{"formula": "BaSrZn4", "sg": "Immm", "xc": "r²SCAN", "real part of the relative permittivity at 633 nm": -11, "imaginary part of the dielectric function at 633 nm": 7.9}
{"formula": "N6ScY2Zr3", "sg": "C2/m", "xc": "r²SCAN", "real part of the relative permittivity at 633 nm": -4.1, "imaginary part of the dielectric function at 633 nm": 1.0}
{"formula": "Ca3Sn4Zn2", "sg": "C2/m", "xc": "r²SCAN", "real part of the relative permittivity at 633 nm": 12, "imaginary part of the dielectric function at 633 nm": 25}
{"formula": "Al4La5", "sg": "C2/m", "xc": "r²SCAN", "real part of the relative permittivity at 633 nm": -4.5, "imaginary part of the dielectric function at 633 nm": 23}